With HSE06, we obtain for ZrAuIn (space group F-43m) a lowest Γ-point phonon frequency excluding acoustic modes (imaginary reported as negative) of 156.8 cm⁻¹. With MACE-MPA-0 (machine-learned potential), we obtain for Mg₃ZnNi₂In₃ (space group P6̄2m) a lowest Γ-point phonon frequency excluding acoustic modes (imaginary reported as negative) of 54.46 cm⁻¹. With r2SCAN, we obtain for Pd₃Cu₅ (space group Cmmm) a lowest Γ-point phonon frequency excluding acoustic modes (imaginary reported as negative) of 72.74 cm⁻¹. With PBEsol, we obtain for lanthanum oxytelluride (space group I4/mmm) (+2.25% uniaxial strain along [110]) a lowest Γ-point phonon frequency excluding acoustic modes (imaginary reported as negative) of 66.40 cm⁻¹, an average lattice thermal conductivity at 300 K of 7.229 W/m-K, a phonon thermal conductivity perpendicular to the c-axis at 300 K of 8.979 W/m-K, a lattice thermal conductivity parallel to c (300 K) of 3.728 W/m-K and an average lattice thermal conductivity of the isotopically pure crystal at 300 K of 7.408 W/m-K. With r2SCAN, we obtain for Y₆In₂GaP₃ (space group C2/m) (+1% biaxial strain in the (010) plane) a lowest Γ-point phonon frequency excluding acoustic modes (imaginary reported as negative) of 48.70 cm⁻¹. With PET-MAD-S 1.6 (machine-learned potential), we obtain for SnGeN₂ (space group I4̄2d) (on the lattice of ZnGeN2) a lowest Γ-point phonon frequency excluding acoustic modes (imaginary reported as negative) of -299.1 cm⁻¹. Calculations on AgAlSSe (space group I2₁2₁2₁) with PBEsol yield a lowest Γ-point phonon frequency excluding acoustic modes (imaginary reported as negative) of 12.78 cm⁻¹, a mean high-frequency relative permittivity of 6.746, an average lattice thermal conductivity at 300 K of 0.757 W/m-K, an average lattice thermal conductivity of the isotopically pure crystal at 300 K of 0.759 W/m-K and a polarization-averaged long-wavelength refractive index of 2.597. With LDA, we obtain for GeSnS₃Te (space group P3m1) a lowest Γ-point phonon frequency excluding acoustic modes (imaginary reported as negative) of 30.99 cm⁻¹. Calculations on half-Heusler TiIrSb (space group F4̄3m) with PBEsol yield a lowest Γ-point phonon frequency excluding acoustic modes (imaginary reported as negative) of 194.7 cm⁻¹, a mean high-frequency relative permittivity of 17.86, an average lattice thermal conductivity at 300 K of 21.82 W/m-K, an average lattice thermal conductivity of the isotopically pure crystal at 300 K of 22.20 W/m-K, a polarization-averaged long-wavelength refractive index of 4.226 and a birefringence (ne − no) of 0.000. Calculations on TiCrMo (space group Imma) with HSE06 yield a lowest Γ-point phonon frequency excluding acoustic modes (imaginary reported as negative) of 176.4 cm⁻¹. Calculations on HfSnPtSe₆ (space group R3) (+1.2% biaxial strain in the (0001) plane) with PET-OMat-S+D3(BJ) (machine-learned potential) yield a lowest Γ-point phonon frequency excluding acoustic modes (imaginary reported as negative) of 36.57 cm⁻¹. Calculations on HfTiCu (space group I4mm) (+3% uniaxial strain along [100], other dimensions held) with r2SCAN yield a lowest Γ-point phonon frequency excluding acoustic modes (imaginary reported as negative) of 131.8 cm⁻¹. With HSE12, we obtain for Rb₂CdF₄ (space group I4/mmm) a lowest Γ-point phonon frequency excluding acoustic modes (imaginary reported as negative) of 50.70 cm⁻¹. Calculations on Pt₃TeS₂Se₃ (space group Cm) (-3% uniaxial strain along [010]) with rVV10 yield a lowest Γ-point phonon frequency excluding acoustic modes (imaginary reported as negative) of 63.90 cm⁻¹. Calculations on KBrF₂ (space group P6₃/mmc) with r2SCAN yield a lowest Γ-point phonon frequency excluding acoustic modes (imaginary reported as negative) of -26.83 cm⁻¹, a mean high-frequency relative permittivity of 2.156, a polarization-averaged long-wavelength refractive index of 1.468 and a birefringence (ne − no) of 0.222. With PBEsol, we obtain for MgV2Se4 (space group C2/m) a lowest Γ-point phonon frequency excluding acoustic modes (imaginary reported as negative) of 110.5 cm⁻¹. Calculations on BSi₂P (space group I4̄2d) (at 2 GPa) with r2SCAN yield a lowest Γ-point phonon frequency excluding acoustic modes (imaginary reported as negative) of 215.5 cm⁻¹. With PBEsol, we obtain for Ir5Tl (space group Cmmm) a lowest Γ-point phonon frequency excluding acoustic modes (imaginary reported as negative) of 73.12 cm⁻¹. With PBEsol, we obtain for K₂GeBr₄ (space group C2/m) (on the lattice of K2SnBr4) a lowest Γ-point phonon frequency excluding acoustic modes (imaginary reported as negative) of -55.06 cm⁻¹. Calculations on WRh₃ (space group Pmmn) with SevenNet-l3i5 (machine-learned potential) yield a lowest Γ-point phonon frequency excluding acoustic modes (imaginary reported as negative) of 57.19 cm⁻¹. Calculations on yttrium oxide (space group Pbcn) (at 15 GPa) with r2SCAN yield a lowest Γ-point phonon frequency excluding acoustic modes (imaginary reported as negative) of 89.59 cm⁻¹, a mean high-frequency relative permittivity of 4.043 and a polarization-averaged long-wavelength refractive index of 2.011. When Y2O3 (Ia-3) at ambient pressure is measured, the electronic permittivity is 3.7 (from n squared) and the refractive index is 1.86 (at 4000 nm). Calculations on MgWRh2 (space group P4/mmm) (+3% biaxial strain in the (100) plane) with HSE06 yield a lowest Γ-point phonon frequency excluding acoustic modes (imaginary reported as negative) of 117.2 cm⁻¹. With PBEsol, we obtain for LaYGa₂Al₂ (space group P3̄m1) a lowest Γ-point phonon frequency excluding acoustic modes (imaginary reported as negative) of 47.63 cm⁻¹, a phonon contribution to the basal-plane electrical resistivity at 300 K of 31.48 micro-ohm cm, a c-axis resistivity due to electron-phonon scattering at 300 K of 88.89 micro-ohm cm, an electron-phonon coupling constant λ of 0.514 and an electron MFP at 300 K of 4.536 nm. Calculations on CaZn5O6 (space group P31m) with PET-MAD-S 1.6+D3(BJ) (machine-learned potential) yield a lowest Γ-point phonon frequency excluding acoustic modes (imaginary reported as negative) of 96.38 cm⁻¹, an average lattice thermal conductivity at 300 K of 12.85 W/m-K, a phonon thermal conductivity perpendicular to the c-axis at 300 K of 11.85 W/m-K, a lattice thermal conductivity parallel to c (300 K) of 14.84 W/m-K and an average lattice thermal conductivity of the isotopically pure crystal at 300 K of 13.44 W/m-K.